{"formula": "K2Ti(BO3)2", "sg": "P-3m1", "xc": "r2SCAN+rVV10", "unit cell volume (11 atoms) [Å³]": 138.8, "volume per atom [Å³]": 12.62}
{"formula": "CeCoSiH", "sg": "P4/nmm", "xc": "r²SCAN", "unit cell volume (Z = 2) [Å³]": 117.1, "volume per atom [Å³]": 14.64}
{"formula": "Mg2Ge3O8", "sg": "P63mc, hexagonal", "xc": "r2SCAN+rVV10", "unit cell volume (Z = 2) [Å³]": 264.4}
{"formula": "Sc2ZrFeCu2Al3", "sg": "Amm2", "xc": "r²SCAN", "unit cell volume [Å³]": 298.6, "number of atoms in the cell": 18}
{"formula": "SbH", "sg": "Aem2, orthorhombic", "xc": "r2SCAN+D3(BJ)", "unit cell volume (8 atoms) [Å³]": 163.9, "volume per atom [Å³]": 20.49}
{"formula": "Ho4CrAs9", "sg": "C2/m", "xc": "GGA-PBE", "unit cell volume [Å³]": 1176, "number of atoms in the cell": 56, "volume per atom [Å³]": 21.00}
{"formula": "BaCaBiSbO6", "sg": "R3, rhombohedral", "xc": "PBEsol+D3(BJ)", "unit cell volume (hexagonal axes, 30 atoms) [Å³]": 435.9, "volume per atom [Å³]": 14.53}
{"formula": "YLu2Sc3Pd6", "sg": "Immm", "xc": "HSE06", "unit cell volume [Å³]": 466.0, "number of atoms in the cell": 24}
{"formula": "Fe3Co2Ni", "sg": "P-3m1, trigonal", "xc": "LDA", "unit cell volume (Z = 1) [Å³]": 63.36}
{"formula": "CuAgB2H8", "sg": "P3m1", "xc": "PET-OMAD-S (machine-learned potential)", "unit cell volume [Å³]": 107.8, "number of formula units Z": 1, "volume per atom [Å³]": 8.983}
{"formula": "ZnCd4SeTe4", "sg": "Imm2", "xc": "HSE06", "unit cell volume [Å³]": 653.2, "number of formula units Z": 2, "volume per atom [Å³]": 32.66}
{"formula": "MnAuNbS4", "sg": "P3m1, trigonal", "xc": "r2SCAN+rVV10", "unit cell volume (Z = 3) [Å³]": 387.7, "volume per atom [Å³]": 18.46}
{"formula": "Sr2NH", "sg": "Fd-3m, cubic", "xc": "r²SCAN", "unit cell volume [Å³]": 1259, "number of formula units Z": 16}
{"formula": "LiCeBr4F", "sg": "I-4, tetragonal", "xc": "r2SCAN+rVV10", "unit cell volume [Å³]": 401.9, "number of atoms in the cell": 14, "volume per atom [Å³]": 28.71}
{"formula": "LuFe2Si2", "sg": "I4/mmm, tetragonal", "xc": "GGA-PBE", "unit cell volume [Å³]": 144.9, "number of atoms in the cell": 10, "volume per atom [Å³]": 14.49}
{"formula": "Cs4Au2PBi", "sg": "Amm2, orthorhombic", "xc": "MS0", "unit cell volume [Å³]": 647.7, "number of atoms in the cell": 16}